DFT results

Compound, Theory, As quadrupolar coupling constant CQ (absolute value) [MHz], Highest As NQR frequency [MHz]
ThCr2Si2-type CeNi₂As₂, DFT (r2SCAN), 113, 56.7